C3H4N6O2 [P21/c] | r2SCAN+rVV10 | electrons per atom (filled shells, C 2p) 2.6 | band centre from the valence band top (filled shells, C 2p) -5.48 eV | electrons per atom (filled shells, H 1s) 0.7 | band centre from the valence band top (filled shells, H 1s) -5.30 eV | electrons per atom (filled shells, O 2p) 4.4 | band centre from the valence band top (filled shells, O 2p) -3.25 eV
LiGaAs4 [P21/c], gap: G0W0, wavelength: 589, thickness: 30 | G₀W₀@r2SCAN | theoretical band gap by G0W0 to which the spectrum is moved 1.61 eV | theoretical band gap by G0W0 1.61 eV
BiScF6 [R-3] | r2SCAN meta-GGA | elastic constant (C11) 22.6 GPa | elastic constant (C12) -15.1 GPa | elastic constant (C13) 8.0 GPa | elastic constant (C33) 38.9 GPa | elastic constant (C44) 25.5 GPa | elastic constant (C14) -13.4 GPa
(101) TaPt surface [P4/mmm], 18.4-Å-thick slab | HSE06 hybrid DFT (remark: doubtful: it includes the strain energy of another functional's geometry) | surface energy 2.52 J/m²
CoCrPaO6 [P-1] | r2SCAN+U | magnetisation 0.42 T
α-Al(110) contact to cubic ZnAl2O4(110) | r2SCAN+rVV10 with HSE06 band edges (remark: this method failed a lab check: a barrier's change between two metals on one substrate) | electron barrier 2.38 eV | hole barrier 3.65 eV
zirconium pyroarsenate (ZrAs2O7) [C2/c] | r2SCAN meta-GGA | field gradient Vzz (Zr) 3.33 ×10²¹ V/m² | field gradient's asymmetry (Zr) 0.61 | quadrupole coupling size (Zr) 14.2 MHz | highest NQR line (Zr) 4.00 MHz | field gradient Vzz (As) 10.1 ×10²¹ V/m² | field gradient's asymmetry (As) 0.14
Y6Au2Al [Immm] | r2SCAN meta-GGA | electrons per atom (filled shells, Y 4d) 2.0 | band centre from the Fermi level (filled shells, Y 4d) -1.53 eV | electrons per atom (filled shells, Au 5d) 9.5 | band centre from the Fermi level (filled shells, Au 5d) -5.37 eV | electrons per atom (filled shells, Al 3p) 2.6 | band centre from the Fermi level (filled shells, Al 3p) -1.72 eV